Computed values

Task: estimate the r2SCAN shifted to the HSE06 gap result for Mn4P6N12S (space group I-43m).
Answer: photon energy hν at the 10 per micron onset of direct absorption 5.41 eV, direct absorption coefficient at 589 nm 0.00 per μm and theoretical maximum power conversion efficiency of a 0.5 μm thick solar cell from direct absorption 0.0 %

Q: What does r2SCAN+U shifted to the HSE06 gap give for ilvaite (CaFe3Si2O8(OH)) (space group Pnma)?
A: The photon energy hν at the 10 per micron onset of direct absorption is 1.65 eV and the theoretical maximum power conversion efficiency of a 0.5 μm thick solar cell from direct absorption is 18.0 %.